DFT-r2SCAN gives lithium niobate-type zinc metagermanate (ZnGeO3) a Cv (T = 50 K) of 10.0 J/(mol K), a Cv (T = 100 K) of 33.5 J/(mol K), a Cv (T = 200 K) of 71.5 J/(mol K), a Cv (T = 298 K) of 93.0 J/(mol K), a Cv (T = 600 K) of 115.0 J/(mol K) and a Cv (T = 1000 K) of 121.0 J/(mol K). DFT-PBEsol gives ordered Ba0.5Sr0.5AgSb (P-3m1) an entropy at 298.15 K of 139.53 J/(mol K).